Mg3NbAu4 [No. 123]
functional: HSE06 hybrid DFT
incompressibility: 106 GPa

SnSbSe4 [No. 12]
functional: r²SCAN+rVV10
incompressibility: 33 GPa

Ni [Fm-3m]
functional: r2SCAN meta-GGA
incompressibility: 215 GPa
measured: bulk modulus 177 GPa (298 K)

ordered AlSb0.5As0.5 [No. 164], 2/2 superlattice
functional: DFT (PBEsol)
incompressibility: 76 GPa

SrRu2Si2 [No. 70]
functional: r2SCAN meta-GGA
incompressibility: 119 GPa

TiRhP [Pnma]
functional: r2SCAN meta-GGA
incompressibility: 222 GPa

Sc2AlH2 [No. 164]
functional: r2SCAN meta-GGA
incompressibility: 81 GPa

Mg2AlB6 [No. 166]
functional: r2SCAN meta-GGA
incompressibility: 172 GPa

Y2Zr3Pt6Sb6 [No. 8]
functional: r2SCAN meta-GGA
incompressibility: 112 GPa

ZnPd3O6 [Cmmm]
functional: r2SCAN meta-GGA
incompressibility: 202 GPa

κ-Co3AlC
functional: r2SCAN meta-GGA
incompressibility: 224 GPa

Ti4AuAsP2 [P-6m2]
functional: MACE-MPA-0 (machine-learned potential)
incompressibility: 107 GPa